{"formula": "Bi3In5S12", "sg": "C2/m", "case": "In_i center, in the growth regime where the defect forms most readily", "xc": "r²SCAN with HSE06 band edges", "remark": "further charges may be stable", "defect formation energy at the valence band maximum (q = +3) [eV]": -3.29, "defect formation energy at the valence band maximum (q = +2) [eV]": -2.07, "defect formation energy at the valence band maximum (q = +1) [eV]": -0.95}
{"formula": "L12 Ni3Ga(111) slab", "case": "outermost layer Ni3Ga, subsurface Ni3Ga", "xc": "r2SCAN", "work function [eV]": 4.81}
{"formula": "Ca2HfS4", "sg": "Cmmm", "case": "(010) surface, ending in half a plane of HfS2 over S", "xc": "r2SCAN", "filled surface-state position with respect to the VB maximum [eV]": 0.19, "isotropic surface stress f (tensile positive) [N/m]": 0.6}
{"formula": "CaCu3Al5", "sg": "Cmcm", "xc": "r2SCAN", "λ_dip (reflectance) [nm]": 600, "reflectance at the dip [%]": 60}